tetragonal Al2Co2AuFeTi2 (P-4m2, no. 115) was studied in AM05, where its total magnetic moment per atom equals 0.00 μB per atom.